Simulation summary

r2SCAN predicts that CsC2O2 (C2/m, No. 12) has a cell volume (Z = 4) of 377.0 Å³. PBEsol gives VWMoRu (F-43m, No. 216) a unit-cell volume of 230.0 Å³, a number of formula units Z of 4 and a volume per atom of 14.38 Å³. HSE06 predicts that Ca2CuS3 (Immm) has a conventional cell volume of 252.4 Å³, a number of atoms in the cell of 12 and a volume per atom of 21.03 Å³. rigid-ion Morse (force field) predicts that Sr4ZrSn3O12 (P4/m, No. 83) has a unit-cell volume (20 atoms) of 271.4 Å³. r2SCAN gives ZnO (Cmmm, No. 65) a cell volume V (12 atoms) of 127.3 Å³ and a volume per atom of 10.61 Å³. MACE-MPA-0 (machine-learned potential) gives CsLuO2 (P63/mmc, No. 194) a volume of the unit cell (8 atoms) of 143.4 Å³. r2SCAN+rVV10 gives In5Te6Cl3 (Pm) a cell volume (14 atoms) of 521.4 Å³ and a volume per atom of 37.24 Å³. PET-MAD-S 1.6 (machine-learned potential) gives ScNi4As2 (P42/mnm) a unit-cell volume (Z = 2) of 184.4 Å³. r2SCAN gives SbBP2 (P3m1) a unit-cell volume (8 atoms) of 157.6 Å³. PET-OMAD-S (machine-learned potential) gives CsGaCdCl6 (P312, No. 149) a cell volume of 280.8 Å³ and a number of formula units Z of 1. PBEsol predicts that FeCoPd (Pnma, No. 62) has a cell volume of 147.5 Å³ and a number of formula units Z of 4. PBEsol gives K2CuAuCl6 (I4/mmm) a conventional cell volume of 499.7 Å³, a number of atoms in the cell of 20 and a volume per atom of 24.98 Å³. PET-OMat-S (machine-learned potential) gives CuCrO2 (Cmcm) (remark: doubtful) a unit cell volume of 183.7 Å³, a number of formula units Z of 4 and a volume per atom of 11.48 Å³. HISS gives MgHgS2 (Pmn21) a volume of the unit cell (8 atoms) of 179.2 Å³. r2SCAN predicts that Y2Pd6B (Fm-3m, No. 225) has a unit-cell volume of 582.8 Å³ and a number of atoms in the cell of 36. r2SCAN predicts that Cs2RuCl5Br (I4mm, No. 107) has a unit cell volume (18 atoms) of 557.0 Å³.